Computed values

compound; space group; theory; volume at 300 K with vibrations by a learned potential [Å³ per atom]
Ca2Cu3O5; Cmmm; a learned potential, at 300 K with vibrations, on a structure that the potential relaxed and DFT didn't; 11.87
yttrium copper gallium oxide (Y2Cu3GaO6); C2/m; a learned potential, at 300 K with vibrations, on a structure that the potential relaxed and DFT didn't; 13.78